| crystal | symmetry | functional | result |
|---|---|---|---|
| NaCaTiTaO6 | P2_1 | r2SCAN meta-GGA | cell volume 229.2 Å³; number of formula units Z 2; volume per atom 11.46 Å³ |
| TaRhCu4 | F-43m | r2SCAN meta-GGA | cell volume (24 atoms) 302.6 Å³; volume per atom 12.61 Å³ |